Within DFT-r2SCAN, rhombohedral NaTh$_3$As$_4$ in R$\bar{3}$m is found to have a net magnetic moment of 0.00 μB/formula unit.
Within DFT-r2SCAN, monoclinic Li$_2$Ca(SO$_4$)$_2$ in C2/c is found to have a magnetic moment per formula unit of 0.00 μB.
Within DFT-r2SCAN, AgFeI4 in C2 is found to have a net magnetic moment of 0.00 μB per formula unit.
Within DFT-r2SCAN, tetragonal ScRh$_2$Cu in P4/mmm is found to have a magnetic moment per formula unit of 0.59 μB.
Within r2SCAN+rVV10, orthorhombic SbSOF$_9$ in Pnma is found to have a total magnetic moment of 0.00 μB/formula unit.
Within r2SCAN+rVV10, LuAsO3 in Pnma is found to have a magnetic moment of 0.00 μB per formula unit.
Within DFT-r2SCAN, orthorhombic Tl$_2$Zn$_3$Se$_4$ in Ibam is found to have a net magnetic moment of 0.00 μB per formula unit.
Within r2SCAN+rVV10, RbAlF4 in P4/mbm is found to have a total magnetic moment of 0.00 μB/formula unit.
Within r2SCAN+U, Rb3Fe2Cl9 in P-3m1 is found to have a net moment per formula unit of 0.00 μB.
Within DFT-r2SCAN, hexagonal LaCo$_3$Ge$_2$ in P6$_3$/mmc is found to have a magnetic moment of 0.00 μB per formula unit.
Within DFT-r2SCAN, AlIrO4 in I41md is found to have a total magnetic moment of 0.00 μB/formula unit.
tetragonal Al$_3$F$_{11}$ in I4$_1$/amd was studied in DFT-r2SCAN, where its net magnetic moment equals 0.00 μB/formula unit.
Zn(OH)2 in P212121 was studied in r2SCAN+rVV10, where its net moment equals 0.00 μB/formula unit.
cubic dinickel orthosilicate (Ni$_2$SiO$_4$) in Fd$\bar{3}$m was studied in r2SCAN+U, where its magnetic moment per formula unit equals 0.00 μB.
AgSeO₃ in P2₁/m, monoclinic was studied in r2SCAN+rVV10, where its total spin moment equals 0.43 μB per formula unit.
triclinic LiGeSbTe$_3$ in P1 was studied in r2SCAN+rVV10, where its magnetic moment equals 0.00 μB per formula unit.
Within r2SCAN+rVV10, monoclinic Hg$_2$CdTeS$_2$ in Cc is found to have a total spin moment of 0.00 μB/formula unit.
monoclinic RaSiI$_6$ in C2/c was studied in r2SCAN+rVV10, where its total magnetic moment per formula unit equals 0.00 μB.
monoclinic K$_5$WO$_6$ in C2/m was studied in DFT-r2SCAN, where its magnetic moment equals 1.00 μB/formula unit.
Within HSEsol, triclinic Cu$_{16}$OsMo$_7$O$_{32}$ in P1 (remark: the magnetic order is undecided) is found to have a total spin moment of 2.00 μB per formula unit.
monoclinic NaMgBO$_3$ in C2/c was studied in DFT-HSE06, where its total magnetic moment per formula unit equals 0.00 μ_B.
Within r2SCAN+rVV10, orthorhombic NbW$_3$Te$_6$Se$_2$ in Pmm2 is found to have a magnetic moment per formula unit of 0.00 μB.
BaMg15Zn16Te32 in F222 was studied in HSEsol, where its magnetic moment equals 0.00 μB/formula unit.
Within r2SCAN+rVV10, InAl4Sb5 in Imm2 is found to have a total spin moment per formula unit of 0.00 μB.
Within DFT-r2SCAN, orthorhombic MnFe$_2$Ni$_3$ in Pmmm (remark: another spin order may be lower) is found to have a total spin moment per formula unit of 10.82 μB.
orthorhombic Y$_2$UN$_3$ in Immm was studied in DFT-r2SCAN, where its magnetic moment equals 0.00 μB/formula unit.
tetragonal NpPSe in P4/nmm was studied in DFT-r2SCAN (remark: another spin order may be lower), where its net magnetic moment equals 3.69 μB per formula unit.
monoclinic cobalt(III) oxide hydroxide (CoO(OH)) in P2$_1$/c was studied in r2SCAN+rVV10, where its magnetic moment equals 0.00 μB/formula unit.
tetragonal Pb$_2$ZrRuO$_6$ in P4/mmm was studied in DFT-r2SCAN (remark: another spin order may be lower), where its net magnetic moment equals 2.03 μB/formula unit.
Within DFT-HSE06, Heusler Ru$_2$VSi (remark: in its own antiferromagnetic order) is found to have a net moment per formula unit of 0.00 μB.
SrRuO3 in I4/mcm was studied in vdW-DF-cx, where its magnetic moment equals 1.58 μB per formula unit.
Within r2SCAN+rVV10, rhombohedral LuHBr$_2$ in R3m is found to have a total spin moment of 0.00 μB per formula unit.